DFT results

According to r2SCAN, NiRh$_3$B$_3$ (R$\bar{3}$, rhombohedral) has a magnetic moment of 0.00 μB/formula unit.
At the r2SCAN level, Zr$_2$TaTiO$_8$ (C222, orthorhombic) (remark: another spin order may be lower) shows a magnetic moment of 1.00 μB/formula unit.